{"compound": "HgPb", "space_group": "P6̄m2", "method": "GGA-PBEsol", "unit cell volume [Å³]": 53.43, "number of atoms in the cell": 2}